DFT results

DFT-r2SCAN gives Ca2Zn6Ga (space group P-3m1) a unit cell volume (Z = 1) of 164.6 Å³.